First-principles data

C5H9N3O [P2_1/c]
functional: r²SCAN + SOC
Eg (r2SCAN+SOC): 4.54 eV

BaW2O4(PO4)2 [P2_1/c]
functional: r²SCAN + SOC
Eg (r2SCAN+SOC): 4.10 eV

RbYTiS4 [P21/m]
functional: r²SCAN + SOC
Eg (r2SCAN+SOC): 2.39 eV

Ba2CaIn2P4 [C2/m]
functional: r²SCAN + SOC
Eg (r2SCAN+SOC): 0.79 eV

SrSnSe2 [Cm]
functional: r²SCAN + SOC
Eg (r2SCAN+SOC): 0.50 eV

SrAl2Ge2O8 [C2/c]
functional: r²SCAN + SOC
Eg (r2SCAN+SOC): 4.60 eV

YScN2 [R-3m]
functional: r²SCAN + SOC
Eg (r2SCAN+SOC): 0.40 eV

RbLaCdCl6 [P-31c]
functional: r²SCAN + SOC
Eg (r2SCAN+SOC): 4.89 eV

Cs2RbSr2Cl7 [I4/mmm]
functional: r²SCAN + SOC
Eg (r2SCAN+SOC): 5.58 eV

Ca2GeS3 [Immm]
functional: r²SCAN + SOC
Eg (r2SCAN+SOC): 1.76 eV

Sr2BiGaO5 [Cmc2_1]
functional: r²SCAN + SOC
Eg (r2SCAN+SOC): 2.16 eV

C12H10Br2O3 [P-1]
functional: r²SCAN + SOC
Eg (r2SCAN+SOC): 3.08 eV

CsNaHfS3 [Cmcm]
functional: r²SCAN + SOC
Eg (r2SCAN+SOC): 2.34 eV

Ca2Bi2Se5 [P-3m1]
functional: r²SCAN + SOC
Eg (r2SCAN+SOC): 0.53 eV